Crystal; Space group; Functional; Result
rhombohedral nickel aluminum zirconium nitride (Ni₂AlZr₂N₅); R3m, No. 160; DFT-r2SCAN; "conventional cell volume (hexagonal axes) 347.1 Å³; number of formula units Z 3"
tetragonal intermetallic YNbPt₆; P4/mmm, No. 123; DFT-r2SCAN; unit-cell volume (8 atoms) 131.4 Å³
tetragonal yttrium oxytelluride; I4/mmm, No. 139; DFT-HSE06; "conventional cell volume (Z = 2) 190.4 Å³; volume per atom 19.04 Å³"
monoclinic potassium silver molybdenum sulfide (K₈Ag₂MoS₈); Cc, No. 9; DFT-r2SCAN; volume of the conventional unit cell (76 atoms) 2530 Å³
trigonal indium aluminum phosphide (InAlP₂); P3m1, No. 156; GFN1-xTB (tight binding); "unit cell volume 95.24 Å³; number of formula units Z 1"
hexagonal intermetallic ZrAuAl; P6₃/mmc, No. 194; DFT-r2SCAN; "unit cell volume 110.5 Å³; number of formula units Z 2"
monoclinic zirconium silicate; P2/c, No. 13; DFT-PBE; "cell volume V 138.1 Å³; number of formula units Z 2"
tetragonal platinum gallium silicide (PtGaSi); P4/nmm, No. 129; MACE-MPA-0 (machine-learned potential); unit cell volume (6 atoms) 101.9 Å³
CuV2O6; P-1; DFT-PBEsol; "cell volume V (Z = 1) 113.9 Å³; volume per atom 12.66 Å³"
tetragonal indium aluminum selenide (InAlSe₂); I4̄2d, No. 122; DFT-r2SCAN; "conventional cell volume 446.5 Å³; number of formula units Z 4; volume per atom 27.91 Å³"
triclinic AgF₁₂P₂; P1̄, No. 2; r²SCAN+rVV10; "cell volume V (15 atoms) 177.0 Å³; volume per atom 11.80 Å³"
cubic intermetallic Cs₃K; Fm3̄m, No. 225; DFT-PBEsol; "cell volume V (16 atoms) 1550 Å³; volume per atom 96.85 Å³"
cubic intermetallic ZrOs; Pm3̄m, No. 221; DFT-PBE; "unit cell volume 35.19 Å³; number of formula units Z 1; volume per atom 17.59 Å³"
orthorhombic cesium silver fluoride (Cs₂AgF₄); Cmce, No. 64; DFT-PBE; "conventional cell volume (28 atoms) 635.3 Å³; volume per atom 22.69 Å³"
IrGa2Al6; P-62m; DFT-r2SCAN; "unit-cell volume 148.0 Å³; number of atoms in the cell 9"
trigonal lead cadmium selenide (PbCdSe₂); P3m1, No. 156; PET-MAD-S 1.6+D3(BJ) (machine-learned potential); "conventional cell volume 133.1 Å³; number of atoms in the cell 4"